Computed values

Compound & Space group & Method & Result \\
\hline
BaPtAuSb2 & P21/m & r2SCAN+rVV10 & unit cell volume (10 atoms) 249.4 Å³; volume per atom 24.94 Å³ \\
BiSO & I4/mmm, tetragonal & r2SCAN & unit cell volume (Z = 4) 226.8 Å³ \\
Ta5GaB2 & I4/mcm, tetragonal & r2SCAN & unit cell volume (Z = 4) 456.0 Å³ \\
VCo2B4 & Immm, orthorhombic & PET-OMat-S (machine-learned potential) & unit cell volume (Z = 2) 109.5 Å³ \\
CZGeS & Ama2, orthorhombic & PET-MAD-S 1.6 (machine-learned potential) & unit cell volume 594.0 Å³; number of formula units Z 4; volume per atom 18.56 Å³ \\
chalcopyrite magnesium silicon diphosphide & - & PBEsol+D3(BJ) & unit cell volume (16 atoms) 322.9 Å³ \\
Cd2SSe & P-4m2 & r2SCAN-L & unit cell volume (8 atoms) 219.1 Å³ \\
Hf2ZrTiCl16 & P1 & PBE+D3(BJ) & unit cell volume 534.8 Å³; number of atoms in the cell 20 \\
Rh3Sn & P6_3/mmc, hexagonal & r2SCAN & unit cell volume 120.9 Å³; number of formula units Z 2 \\
CaNb2Tc3 & P4/mmm, tetragonal & r2SCAN & unit cell volume (Z = 1) 105.3 Å³ \\
zinc molybdenum oxide & P-1, triclinic & r2SCAN & unit cell volume (36 atoms) 517.3 Å³ \\
AgCd26Se26At & R3m, rhombohedral & HSEsol & unit cell volume (hexagonal axes, 162 atoms) 4576 Å³ \\
Ba2RuO6 & P-3m1, trigonal & r2SCAN & unit cell volume 126.5 Å³; number of formula units Z 1 \\
CuAl2-type iron hemiboride & - & r2SCAN+rVV10 & unit cell volume 108.9 Å³; number of atoms in the cell 12 \\
Li2CaSi3 & Cmcm, orthorhombic & PBEsol & unit cell volume 411.6 Å³; number of atoms in the cell 24 \\
chalcopyrite lithium aluminum ditelluride & - & LDA & unit cell volume 455.8 Å³; number of atoms in the cell 16 \\
zinc indium selenide & I-4, tetragonal & PBEsol & unit cell volume 371.0 Å³; number of formula units Z 2 \\
CsSb4O6I & P6/mmm & vdW-DF3-opt2 & unit cell volume 282.6 Å³; number of formula units Z 1 \\
Ca2CPNIBr & Pm, monoclinic & PBEsol & unit cell volume 363.0 Å³; number of formula units Z 2 \\
TlLuF6 & P-6, hexagonal & r2SCAN & unit cell volume (Z = 1) 102.7 Å³; volume per atom 12.84 Å³ \\
hexagonal ferrous telluride & - & CHGNet 0.3.0 (machine-learned potential) & unit cell volume 73.72 Å³; number of formula units Z 2; volume per atom 18.43 Å³ \\
Ba2SrFe3O9 & P-3m1, trigonal & PBEsol & unit cell volume 171.6 Å³; number of formula units Z 1 \\
Ti8NiZn3 & P4/mmm, tetragonal & r2SCAN & unit cell volume (Z = 1) 188.0 Å³ \\
Al4AsSb3 & Amm2 & r2SCAN & unit cell volume 444.9 Å³; number of formula units Z 2; volume per atom 27.81 Å³ \\